{"formula": "P63/mmc GaSe(0001) on Pna21 ZnSiN2(100)", "xc": "r2SCAN+rVV10", "work of separation [J m-2]": 0.387, "shortest distance across the interface [angstrom]": 3.17, "dipole potential step across the interface [eV]": -0.259}
{"formula": "Sb(0001) on a NbB(010) substrate", "xc": "r2SCAN+rVV10", "work of separation [J m-2]": 2.50, "W_adh (upper limit 2 × metal surface energy) [J m-2]": 0.60, "wetting angle [degrees]": 0, "equilibrium interfacial distance d_0 [angstrom]": 1.99}
{"formula": "Co(0001) [P63/mmc] with a Mg(0001) [P63/mmc] overlayer", "xc": "r2SCAN+rVV10", "work of separation [J m-2]": 2.59, "shortest distance across the interface [angstrom]": 2.53, "work function difference (Mg minus Co) [eV]": -1.19}
{"formula": "Co2FeAl(100) [Fm-3m] with a TaS2(0001) [P63/mmc] overlayer", "xc": "r2SCAN+rVV10", "work of separation [J m-2]": 2.51, "shortest distance across the interface [angstrom]": 2.15, "work function difference (TaS2 minus Co2FeAl) [eV]": 1.91}